Q: What does r²SCAN give for Zr on Sc's site in amorphous Sc2O3 (mean over sites, Fermi level at the valence band's top, against ω-Zr and hcp Sc) (remark: the same calculation in HSE06 failed its lab check; a learned potential made the glass)?
A: The formation energy in charge state +1 is -2.33 eV, the formation energy in charge state 0 is 1.56 eV and the formation energy in charge state -1 is 5.65 eV.